Within self-consistent phonons (a learned potential corrected by r2SCAN+rVV10, on DFT's structure as the potential relaxed it when warm), Rb2PdAs2 (rubidium palladium arsenide) (Cmcm, no. 63) (temperature: 600) is found to have a lowest static phonon frequency in the supercell at 600 K (SCPH, r2SCAN-corrected potential) of 19 1/cm, a SCPH static frequency of the lowest cell-doubling phonon at 600 K with an r2SCAN-corrected MLIP of 25 1/cm, a static ω(Γ) of the lowest optical branch at T = 600 K (SCPH, ML potential corrected to r2SCAN) of 43 1/cm, a degree of anharmonicity at 600 K (SCPH, machine-learned potential corrected to r2SCAN+rVV10) of 0.36, a F_vib(600 K, SCPH, r2SCAN-corrected MLIP) of -232.2 meV/atom and a SCPH vibrational entropy S_vib at 600 K (r2SCAN-corrected potential) of 313.5 J/(mol K).